- CuGa3P2Se2 (Fmm2), carriers: electrons: a thermal average over PBEsol's bands (fitted to HSE06's) HSE06 conductivity effective mass of electrons 0.207 m_0
- chalcopyrite lithium indium telluride, carriers: electrons: a thermal average over PBEsol's bands (fitted to HSE06's, with spin-orbit coupling) HSE06 conductivity effective mass of electrons 0.260 m_0